Simulation summary

Calculations on YZn2 (P6/mmm) with r2SCAN meta-GGA yield a mean E_vac for a set of vacancies of 1.77 eV. Calculations on tetragonal TiZnGa₂ (P4/mmm, #123) with r2SCAN meta-GGA yield a mean E_vac for a set of vacancies of 0.73 eV.